## Ba3CrAsSb2 (Cmce, No. 64)
GGA-PBE results
cell volume: 2071 Å³
number of atoms in the cell: 56
volume per atom: 36.98 Å³

## InGaPSb (Pmn21, No. 31)
GGA-PBEsol results
cell volume: 212.0 Å³
number of formula units Z: 2

## HfZr3N4 (Fmmm, No. 69)
GGA-PBE results
cell volume: 384.6 Å³
number of formula units Z: 4

## BaNi2Sb2 (I4/mmm, No. 139)
GGA-PBEsol results
cell volume: 219.6 Å³
number of atoms in the cell: 10

## Li2PtCl6 (Fm-3m, No. 225)
HSE results
cell volume (Z = 4): 868.6 Å³
volume per atom: 24.13 Å³

## InTaO4 (indium tantalate) (Pbcn, No. 60)
r²SCAN results
cell volume (24 atoms): 286.1 Å³

## AuAsSe (Cm, No. 8)
r²SCAN+rVV10 results
cell volume: 134.6 Å³
number of formula units Z: 2
volume per atom: 22.44 Å³

## RhCo (R-3m, No. 166)
GGA-PBE results
cell volume (hexagonal axes, Z = 3): 77.34 Å³

## PbZnS2 (P-6m2, No. 187)
rVV10 results
cell volume (Z = 2): 226.7 Å³
volume per atom: 28.33 Å³

## In2PBi (P3m1)
r²SCAN+SOC results
cell volume (Z = 3): 381.5 Å³
volume per atom: 31.79 Å³

## Sn3SiC2 (P3m1)
LDA results
cell volume: 107.1 Å³
number of formula units Z: 1

## InGaAl4N5As (Cm, No. 8)
HISS results
cell volume: 304.3 Å³
number of formula units Z: 2

## CrSnO4 (Cmmm, No. 65)
SOGGA results
cell volume (Z = 2): 129.1 Å³

## RbAuCl2 (I4/mcm, No. 140)
r²SCAN+rVV10 results
cell volume: 460.5 Å³
number of atoms in the cell: 16

## UNi4In (F-43m, No. 216)
PBEsol+U results
cell volume (24 atoms): 331.7 Å³
volume per atom: 13.82 Å³

## SrAgO2 (C2/m)
r²SCAN results
cell volume: 247.6 Å³
number of atoms in the cell: 16
volume per atom: 15.48 Å³

## Li3TaNb2Co3Al3 (Cc)
GGA-PBEsol results
cell volume: 636.9 Å³
number of formula units Z: 4

## SrCoPd (P21/m, No. 11)
r²SCAN results
cell volume (78 atoms): 1686 Å³
volume per atom: 21.61 Å³

## SrCO3 (strontium carbonate) (R3m, No. 160)
LDA results
cell volume (hexagonal axes): 179.1 Å³
number of atoms in the cell: 15
volume per atom: 11.94 Å³

## Fe4CoPd2Ni (P4/mmm, No. 123)
MACE-MPA-0 (machine-learned potential) results
cell volume (8 atoms): 102.2 Å³

## Fe2PtNi9 (Cmmm, No. 65)
MACE-MPA-0 (machine-learned potential) results
cell volume: 276.7 Å³
number of formula units Z: 2

## Ba2Mg2AsPO (Cmcm, No. 63)
GGA-PBEsol results
cell volume: 631.3 Å³
number of formula units Z: 4

## TaSi (P213, No. 198)
rMS-RPBEl results
cell volume: 126.0 Å³
number of formula units Z: 4

## ErCoC (P42/mmc)
MACE-MPA-0 (machine-learned potential) results
cell volume: 88.02 Å³
number of atoms in the cell: 6